Calculated properties

r2SCAN meta-GGA run on calcite-type MgCO₃ finished: highest phonon frequency ω_max = 1606 cm-1, highest zone-center longitudinal optical phonon frequency = 1606 cm-1, mean phonon frequency = 600 cm-1, Debye temperature from the mean lattice vibrational frequency = 1151 K, widest gap in the phonon density of states = 332 cm-1, phonon zero-point energy E_ZP = 111.6 meV per atom; vs measured: Debye temperature 746.8 K (single crystal, 298 K, from elastic constants, Hill average from single-crystal elastic constants, ultrasonic pulse)
r2SCAN+U+rVV10 run on K₂CoI₃Br in No. 11 finished: ΔE_f = -1.2 eV/atom
HSE06+SOC run on Zn3BeTe4 in P-43m, electrons finished: largest ratio of power factor to scattering time at room temperature = 19 ×10¹⁰ W/(m K² s), largest ratio of power factor to scattering time at 600 K = 67 ×10¹⁰ W/(m K² s), largest ratio of power factor to scattering time at 900 K = 130 ×10¹⁰ W/(m K² s)
r2SCAN meta-GGA run on RbSr₄(BO₃)₃ in No. 40 (remark: without LO-TO splitting) finished: highest phonon wavenumber at q = 0 (without LO–TO splitting) = 1283 cm-1